Simulation summary

| Formula | Symmetry | Functional | Remark | Result |
|---|---|---|---|---|
| rhombohedral Cu3Na3P2 | R-3m, No. 166 | DFT-r2SCAN | - | magnetic moment 0.00 μB per formula unit |
| EuNi2Si2 | I4/mmm | DFT-HSE06 | - | total spin moment 0.00 μB per formula unit |
| orthorhombic Ni2MnGd2 | Immm, No. 71 | LDA+U | another spin order may be lower | total spin moment 11.9 μB/formula unit |
| monoclinic AgCaSi2 | P21/m, No. 11 | DFT-r2SCAN | - | net moment per formula unit 0.00 μB |
| tetragonal VMn4N5 | P4/nmm, No. 129 | DFT-r2SCAN | - | total spin moment per formula unit 0.00 μB |
| LaNi4Au | P-6m2 | DFT-PBEsol | - | net magnetic moment 0.96 μB/formula unit |
| orthorhombic MnNbAs5 | Pnma, No. 62 | DFT-PBE | another spin order may be lower | magnetic moment 2.79 μB/formula unit |
| tetragonal Ni5Co | P4/mmm, No. 123 | BLYP+SOC | - | magnetic moment per formula unit 4.59 μB |
| orthorhombic PbO2 | Pnma, No. 62 | DFT-r2SCAN | - | total spin moment 0.00 μB per formula unit |
| monoclinic NiZnSi2O6 | C2/c, No. 15 | r2SCAN+U | - | magnetic moment per formula unit 0.00 μB |
| tetragonal Ca2Sb | I4/mmm, No. 139 | r2SCAN+rVV10 | - | net moment 0.00 μB/formula unit |
| TiPt3Sb5 | P21 | r2SCAN+rVV10 | - | magnetic moment per formula unit 0.00 μB |
| orthorhombic Pd3FeV2 | Cmmm, No. 65 | DFT-r2SCAN | - | total magnetic moment per formula unit 0.00 μB |
| double perovskite MoMnBa2O6 | - | r2SCAN+U | - | magnetic moment 0.00 μB per formula unit |
| monoclinic Co4K6O11 | C2/m, No. 12 | DFT-HSE06 | - | magnetic moment per formula unit 0.00 μB |
| trigonal Pb2Hg | P-3m1, No. 164 | DFT-r2SCAN | - | net magnetic moment 0.00 μB per formula unit |
| triclinic MgCu5O8 | P-1, No. 2 | DFT-r2SCAN | - | net magnetic moment 0.00 μB per formula unit |
| cubic BAs | - | r2SCAN+rVV10 | - | net magnetic moment 0.00 μB per formula unit |
| rhombohedral RuNaO3 | R-3c, No. 167 | DFT-r2SCAN | - | total spin moment per formula unit 0.00 μB |
| trigonal VWNbO9 | P3m1, No. 156 | DFT-HSE06 | another spin order may be lower | magnetic moment 2.00 μB per formula unit |
| monoclinic Al2Se3 | Cc, No. 9 | DFT-r2SCAN | - | net magnetic moment 0.00 μB per formula unit |
| monoclinic BiGdLi2I6 | P21/m, No. 11 | r2SCAN+D4 | the magnetic order is undecided | total spin moment 0.00 μB/formula unit |
| rhombohedral GeTe | - | r2SCAN+D4 | - | net magnetic moment 0.00 μB per formula unit |
| trigonal VWTa2Te8 | P3m1, No. 156 | GAM | doubtful; another spin order may be lower | magnetic moment 1.03 μB per formula unit |